With r2SCAN, we obtain for NbPd7Pt4 in P-1 an electron occupation of the 4d subshell per niobium atom of 3.8, a barycentre of the filled part of the Nb 4d band referenced to the Fermi energy of -3.52 eV, an electron occupation of the 4d subshell per palladium atom of 9.3, a barycentre of the filled part of the Pd 4d band referenced to the Fermi energy of -2.83 eV, an electron occupation of the 5d subshell per platinum atom of 8.9 and a barycentre of the filled part of the Pt 5d band referenced to the Fermi energy of -3.21 eV. With r2SCAN, we obtain for Al4 Au3 La2 Rh1 in P4̄m2 an electron occupation of the 5d subshell per gold atom of 9.5, a barycentre of the filled part of the Au 5d band referenced to the Fermi energy of -5.54 eV, an electron occupation of the 3p subshell per aluminum atom of 2.2 and a barycentre of the filled part of the Al 3p band referenced to the Fermi energy of -2.98 eV.